First-principles data

DFT-HSE06 predicts that Sr<sub>3</sub>Ni<sub>2</sub>CmO<sub>8</sub> (Amm2) has a calculated band gap in one spin channel of 2.94 eV.
DFT-HSE06 predicts that Rb4KHg3F12 (Im-3m) has a calculated band gap in one spin channel of 4.10 eV.
DFT-HSE06 predicts that CuMnIrS<sub>4</sub> (Imma) has a calculated band gap in one spin channel of 1.64 eV.
DFT-HSE06 gives Rb<sub>2</sub>MgV<sub>3</sub>F<sub>12</sub> (C2/m) a calculated band gap in one spin channel of 8.00 eV.
DFT-HSE06 gives OsCl<sub>4</sub>F<sub>2</sub> (P-1) a calculated band gap in one spin channel of 1.65 eV.
DFT-HSE06 predicts that Mn<sub>3</sub>FeN<sub>4</sub> (I-42m) has a calculated band gap in one spin channel of 2.84 eV.
DFT-HSE06 gives Na<sub>3</sub>Mn<sub>2</sub>CrSe<sub>6</sub> (C2/m) a calculated band gap in one spin channel of 2.79 eV.
DFT-HSE06 predicts that RbAg<sub>4</sub>Cu<sub>3</sub>F<sub>12</sub> (Im-3) has a calculated band gap in one spin channel of 3.76 eV.